First-principles data

At the SevenNet-l3i5 (machine-learned potential) level, HfTa2Si6 [C222] shows a unit cell volume of 272.0 Å³ and a number of atoms in the cell of 18.
According to r2SCAN, Sr2ZnGe2O7 melilite has a volume of the conventional unit cell (Z = 2) of 354.2 Å³.